First-principles data

With RPBE, we obtain for cubic CuIn (#221) a conventional cell volume (Z = 1) of 37.35 Å³ and a volume per atom of 18.67 Å³.